Calculated properties

## C$_{12}$H$_{12}$FeN$_{10}$O$_2$ [No. 14]
r2SCAN+rVV10 results
electrons per atom (filled shells, N 2p): 3.1
band centre from the valence band top (filled shells, N 2p): -5.52 eV
electrons per atom (filled shells, H 1s): 0.6
band centre from the valence band top (filled shells, H 1s): -7.58 eV

## MgScNi, (001) film, ~8 Å thick, indexed on the ordered crystal's axes, outermost Mg replaced by Zn
r2SCAN meta-GGA results
density of states within about 0.2 eV of the Fermi level: 0.824 states/eV per atom